Pd$_2$RuMg$_8$ (Immm) / r²SCAN / principal EFG component V$_{zz}$ at the Ru site -4.85 ×10²¹ V/m² / Ru-site field-gradient asymmetry parameter 0.19 / abs(C$_Q$) for Ru 53.9 MHz / highest pure quadrupole resonance frequency of ruthenium 16.1 MHz / principal EFG component V$_{zz}$ at the Pd site 4.05 ×10²¹ V/m² / Pd-site field-gradient asymmetry parameter 0.96
CaAlSiN$_3$ (CASN) (Cc) / GGA-PBE / V/N 12 Å3/atom
CdMgS$_2$ (P3m1) / r²SCAN / Mg-projected mean phonon frequency 251 cm⁻¹ / Cd-projected mean phonon frequency 100 cm⁻¹ / S-projected mean phonon frequency 242 cm⁻¹
MnLaSbO$_6$ (P312), (10-10) biaxial strain, ε = -1% / mBJ / net magnetic moment μ 0.3 Bohr magnetons per atom